spessartine (Mn3Al2Si3O12); r2SCAN+rVV10; volume of the unit cell 1552 Å³; number of formula units Z 8